Computed values

When orthorhombic Al4IrNiLu2 [Amm2, #38] (+3% biaxial strain in the (010) plane) is calculated with LAK, the DOS within ~0.2 eV of EF is 0.445 states/eV per atom.
When tetragonal Pt5PdCo2 [I4/mmm, #139] (-1.2% uniaxial strain along [001]) is calculated with LDA (VWN), the DOS within ~0.2 eV of EF is 1.470 states/eV per atom, the spin polarisation near the Fermi level is -46.55 % and the largest atomic spin magnetic moment is 1.926 Bohr magnetons.
We ran MS-B86bl on hexagonal Pt3Sb [P6_3/mmc, #194] (on the lattice of Rh3Sb) and found that its DOS within ~0.2 eV of EF is 0.611 states/eV per atom.
We ran WC on LaPdZnPb2 [I-4m2] and found that its DOS within ~0.2 eV of EF is 0.293 states/eV per atom.
When Ta2N [P63/mmc] (on the lattice of Re2N) is calculated with GGA-PBEsol, the DOS within ~0.2 eV of EF is 0.427 states/eV per atom.
We ran MS1 on tetragonal ordered Ta0.5Nb0.5Rh3 [P4/mmm, #123] and found that its DOS within ~0.2 eV of EF is 0.404 states/eV per atom.
We ran AM05 on WPd2Ni2 [C2/m] and found that its DOS within ~0.2 eV of EF is 0.827 states/eV per atom.
When SrW2O6 [P-31m] (on the lattice of CaW2O6) is calculated with WC, the DOS within ~0.2 eV of EF is 0.884 states/eV per atom.